Calculated properties

With MACE-MPA-0+D3(BJ) (machine-learned potential), we obtain for Al2SiO5 in Cmcm a unit cell volume of 298.5 Å³ and a number of formula units Z of 4.
With LDA, we obtain for Np1 Si2 in C2/c a unit cell volume (12 atoms) of 206.5 Å³ and a volume per atom of 17.21 Å³.
Calculations on LuCm3V4O16 in C222 with r²SCAN yield a unit cell volume (48 atoms) of 665.3 Å³.
With revPBE, we obtain for Ag2MoI4O14 in C2/c a unit cell volume (Z = 4) of 1522 Å³ and a volume per atom of 18.12 Å³.
Calculations on K1 N9 Na2 in C2/m with GGA-PBEsol yield a unit cell volume (24 atoms) of 386.9 Å³.
With r²SCAN, we obtain for Ge3 Nd1 Ni1 in Cmmm a unit cell volume (20 atoms) of 373.6 Å³ and a volume per atom of 18.68 Å³.
With r²SCAN, we obtain for La2 Se3 in R-3c a unit cell volume (hexagonal axes, 30 atoms) of 1008 Å³ and a volume per atom of 33.61 Å³.
Calculations on As2 Ba1 O7 Zn1 in P21/c with r²SCAN yield a unit cell volume of 645.5 Å³ and a number of formula units Z of 4.
Calculations on Ti3 W1 in Cmcm with r²SCAN yield a unit cell volume of 264.4 Å³ and a number of atoms in the cell of 16.
With r²SCAN, we obtain for Ga1 Mo2 N1 in Cmcm a unit cell volume of 201.4 Å³, a number of atoms in the cell of 16 and a volume per atom of 12.59 Å³.
Calculations on Be1 Cd3 Mg2 Te6 in P3m1 with r²SCAN+SOC yield a unit cell volume (Z = 1) of 392.5 Å³.
Calculations on Bi1 Sb2 Sc6 Se3 in C2/m with r²SCAN+D3(BJ)+SOC yield a unit cell volume of 542.1 Å³ and a number of formula units Z of 2.
With r²SCAN, we obtain for In1 Na2 Sn1 in F-43m a unit cell volume of 417.4 Å³, a number of atoms in the cell of 16 and a volume per atom of 26.09 Å³.
Calculations on SrMg3Ir2 in P6/mmm with r²SCAN yield a unit cell volume of 124.0 Å³, a number of formula units Z of 1 and a volume per atom of 20.67 Å³.
With r²SCAN, we obtain for Na2 O8 S2 in P-1 a unit cell volume of 160.3 Å³ and a number of atoms in the cell of 12.
Calculations on ordered Hf0.5Ti0.5VO4 in P2 with MACE-MPA-0 (machine-learned potential) yield a unit cell volume (12 atoms) of 147.9 Å³.
Calculations on cubic BaSnO3 with r²SCAN+rVV10 yield a unit cell volume (Z = 1) of 70.00 Å³.
Calculations on Bi3 S4 in R-3m with LDA yield a unit cell volume (hexagonal axes) of 518.2 Å³ and a number of atoms in the cell of 21.
With PBEsol+D3(BJ), we obtain for Mg3 S1 Se2 in Cm a unit cell volume of 296.3 Å³, a number of atoms in the cell of 12 and a volume per atom of 24.69 Å³.
With r²SCAN+rVV10, we obtain for Ba1 Bi2 Pd2 in P21/m a unit cell volume of 260.3 Å³ and a number of formula units Z of 2.
Calculations on NiSb3O6 in Cmmm with r²SCAN+U+rVV10 yield a unit cell volume (Z = 2) of 247.4 Å³ and a volume per atom of 12.37 Å³.
With r²SCAN, we obtain for Ag1 Au1 Li2 S4 Sn1 in I222 a unit cell volume of 394.4 Å³ and a number of formula units Z of 2.
With EAM (force field), we obtain for Ni3 Pd2 in I4/mmm a unit cell volume (Z = 2) of 126.1 Å³ and a volume per atom of 12.61 Å³.
Calculations on MgIn2GeN4 in I-4 with r²SCAN yield a unit cell volume (Z = 2) of 216.7 Å³ and a volume per atom of 13.54 Å³.
Calculations on Na2Cu2SeTe in P-6m2 with r²SCAN yield a unit cell volume of 131.0 Å³, a number of atoms in the cell of 6 and a volume per atom of 21.84 Å³.
With r²SCAN, we obtain for GeIn2S2Te2 in Imm2 a unit cell volume (Z = 2) of 367.1 Å³.
With r²SCAN+rVV10, we obtain for Ge1 La4 Se1 Te2 in P2/m a unit cell volume of 253.1 Å³, a number of formula units Z of 1 and a volume per atom of 31.64 Å³.
Calculations on Cs3 O4 P1 in Pnma with r²SCAN yield a unit cell volume (Z = 4) of 708.2 Å³ and a volume per atom of 22.13 Å³.
Calculations on Li1 Ru3 Y2 in R-3m with GGA-PBEsol yield a unit cell volume (hexagonal axes, Z = 3) of 308.3 Å³.
Calculations on Al1 V5 in Cmmm with GGA-PBEsol yield a unit cell volume (Z = 2) of 159.6 Å³.
With r²SCAN, we obtain for SrYSi3 in Cmcm a unit cell volume (Z = 4) of 446.8 Å³.
Calculations on Al1 Cl8 Ta1 in C2/m with r²SCAN+rVV10 yield a unit cell volume of 1066 Å³ and a number of atoms in the cell of 40.